First-principles data

compound	space group	functional	lowest optical phonon at the zone centre (negative if imaginary) [cm⁻¹]
ZrSe₂	Pbca	PBEsol	48.85